DFT results

[r2SCAN+rVV10 with HSE06 band edges] P63/mmc MoS2(0001) on I4/mmm BaO2(001): valence-band edge of MoS₂ above that of BaO₂ = 0.141 eV, conduction-band edge of MoS₂ above that of BaO₂ = -2.27 eV
[r2SCAN+rVV10 with HSE06 band edges] R-3 ScCl3(0001) on P21/m V2O5(001): valence-band edge of ScCl₃ above that of V₂O₅ = 0.924 eV, conduction-band edge of ScCl₃ above that of V₂O₅ = 3.24 eV